Computed values

When cubic CaPb3 (Pm-3m) is calculated with PET-OMat-S (machine-learned potential), the unit-cell volume (Z = 1) is 122.6 Å³ and the volume per atom is 30.65 Å³.
We ran DFT-r2SCAN on triclinic NaLi3Sn2O6 (P1) and found that its unit-cell volume is 149.8 Å³ and its number of formula units Z is 1.
We ran r2SCAN+D3(BJ) on triclinic C20H20F6O4PS12 (P-1) and found that its unit-cell volume (63 atoms) is 736.9 Å³ and its volume per atom is 11.70 Å³.
We ran DFT-PBE on monoclinic ZrTaNbN3 (C2/c) and found that its unit-cell volume is 270.1 Å³ and its number of atoms in the cell is 24.